Computed values

With r2SCAN+rVV10, we obtain for La2Se3Sr [#164] a states at the Fermi level per eV per atom of its element (Sr 4d) of 0.25, a states at the Fermi level per eV per atom of its element (La 5d) of 0.74, a states at the Fermi level per eV per atom of its element (La 4f) of 0.18 and a states at the Fermi level per eV per atom of its element (Se 4p) of 0.040.
With DD-RSH-CAM, we obtain for a native aluminum interstitial in Al3As5Ba3 [#167] a transition level above valence band (+3/+2) of 0.62 eV, a transition level below conduction band (+3/+2) of 1.47 eV, a transition level above valence band (+2/+1) of 0.65 eV, a transition level below conduction band (+2/+1) of 1.45 eV, a transition level above valence band (+1/0) of 1.50 eV and a transition level below conduction band (+1/0) of 0.59 eV.